Simulation summary

Within r2SCAN+rVV10, the TiN(001) (rock salt structure)–Cu3Au(111) interface is found to have a work of separation W_sep of 1.74 J m-2, an interfacial work of adhesion (bounded above by 2γ of the metal) of 1.74 J m-2, a Young's contact angle of 86 ° and a metal–substrate distance of 2.57 Å. F-43m YNiSb(110) on Im-3 IrAs3(110) was studied in r2SCAN+rVV10 with HSE06 band edges, where its valence band offset E_v(film) − E_v(substrate) equals -0.47 eV and its conduction band offset E_c(film) − E_c(substrate) equals -0.80 eV. Bi2MgO4 in C2/m was studied in r²SCAN, where its gravimetric heat capacity at constant volume (298 K) equals 0.285 J/g·K. Neutral V_Ba in orthorhombic BaCoOS in Cmcm, no. 63 (barium-rich environment) was studied in r²SCAN, where its formation energy before relaxation equals 6.35 eV and its change in net magnetic moment equals 0.0 μB. cubic CoInCr4Se8 in F-43m, no. 216 was studied in r²SCAN, where its magnetic moment per atom equals 0.7 μ_B/atom. Within r²SCAN, hexagonal NaAlPH in P6_3mc, no. 186 (at 2.5 GPa) is found to have a static dielectric constant ε_0 of 9. monoclinic Ca2MnGe2 in C2/m, no. 12 was studied in r²SCAN, where its log-log slope of magnetic moment versus volume equals 0.32 and its bulk modulus equals 54.4 GPa. La on Ba's site in Ba2GaNbO6 in Fm-3m was studied in r2SCAN with HSE06 band edges (remark: further charges may be stable), where its luminescence band width at 300 K for capture of a hole by the defect with charge 0 equals 0.63 eV. Within r2SCAN+rVV10, NaDySe2 in R-3m (at 300 K) is found to have a lattice heat conductivity of 3.8 W/(m K), a monoisotopic lattice thermal conductivity of 3.8 W/(m K), a κ_lat (grain size 100 nm) of 3.0 W/(m K), a phonon thermal diffusivity D_ph of 2.3 mm²/s, a volumetric specific heat at constant volume of 1.60 MJ/(m³ K) and a heat-capacity-weighted anharmonic linewidth-to-frequency ratio in percent of 1.6. Within r²SCAN, orthorhombic ErPdGa in Pnma, no. 62 (remark: metallic, and in good metals electrons carry most of the heat) is found to have a bulk modulus divided by modulus of rigidity of 3.88, a speed of sound (longitudinal) of 3.83 km s⁻¹, a v_t of 1.68 km s⁻¹, a Debye velocity of 1.89 km s⁻¹, a Debye characteristic temperature of 211 K and a minimum lattice thermal conductivity of 0.56 W/(m K). Rh2ZnIn in P4/mmm was studied in r²SCAN, where its modulus of elasticity in shear equals 81.9 GPa, its elastic modulus equals 214 GPa, its Poisson's ratio σ equals 0.31, its crystallographic density D_x equals 10.8 g/cm³, its bulk modulus equals 184 GPa and its universal anisotropy equals 0.31. tetragonal CuCd2GaSe4 in I-42m, no. 121 was studied in r2SCAN+rVV10, where its ΔE(VB1–VB2) equals 0.00 eV. Within rVV10, monoclinic C38H22 in P2_1/c, no. 14 (at 2 GPa) is found to have a softest optical mode frequency at q = 0 (negative if unstable) of 38.56 cm⁻¹. monoclinic K2YAcSe4 in P2/m, no. 10 was studied in r2SCAN+rVV10, where its density of states effective mass for electrons equals 0.78 mₑ, its N_C (300 K) equals 1.7e+19 cm⁻³, its spacing of the two lowest CBs equals 0.09 eV, its effective mass of holes equals 0.94 mₑ, its valence-band density-of-states effective mass equals 1.2 mₑ and its N_v at 300 K equals 3.3e+19 cm⁻³. Within r²SCAN, monoclinic Pd2RuF8 in C2/m, no. 12 is found to have an effective electron mass in the b direction of 15 mₑ. Zn_Cu in monoclinic Cu2MgSiSeS3 in Cm, no. 8 was studied in HSE (remark: further charges may be stable), where its transition level ε(+1/-1) measured from the VBM equals 2.51 eV and its transition level ε(+1/-1) measured down from the CBM equals 0.17 eV. orthorhombic Ta5Au in Cmmm, no. 65 was studied in r²SCAN, where its cell volume per atom equals 18 Å3/atom. 2H-WS2 (+3% axial strain in the [11-20] direction) was studied in PBEsol on HSE06 bands + SOC, where its electron mobility (directional average, 300 K) equals 370.0 cm²/(V s), its electron mobility μ_e in the loading direction at T = 300 K equals 512.0 cm²/(V s), its average electron mobility perpendicular to the stress at 300 K equals 299.0 cm²/(V s), its directionally averaged hole mobility at 300 K equals 1129 cm²/(V s), its μ_p (∥ stress, 300 K) equals 1619 cm²/(V s) and its average hole mobility perpendicular to the stress at 300 K equals 884.6 cm²/(V s). orthorhombic ScRuSn in Cmcm, no. 63 was studied in r²SCAN, where its L* value equals 77, its color coordinate a* equals -1, its color parameter b* equals 0.00 and its CIELAB chroma C* equals 1. Within r2SCAN + SOC, triclinic Cs2Mg(H2P2O7)2·2H2O in P-1, no. 2 is found to have a r²SCAN energy gap with spin-orbit interaction of 6.15 eV. Within r2SCAN+U+rVV10, monoclinic FeHfCl6 in C2/c, no. 15 is found to have a distance to the convex hull of 0.0 meV/atom, a crystallographic density D_x of 3.74 g/cm³ and a ΔH_f (incl. SOC) of -1.767 eV/atom. tetragonal Mg6LaSc in P4/mmm, no. 123 was studied in BLYP, where its ΔH_f equals -0.1 eV/atom. Within r²SCAN, orthorhombic BeAlF5 in Pnma, no. 62 is found to have a crystallographic density D_x of 2.89 g/cm³, an E_compound − E_competing phases of 5 meV/atom and a cohesive energy of 5.39 eV/atom. orthorhombic YNi5B2 in Immm, no. 71 was studied in r²SCAN, where its mean Bader basin volume V_Bader of Y equals 13.3 Å3, its mean Bader basin volume V_Bader of Ni equals 11.5 Å3 and its mean Bader basin volume V_Bader of B equals 8.7 Å3.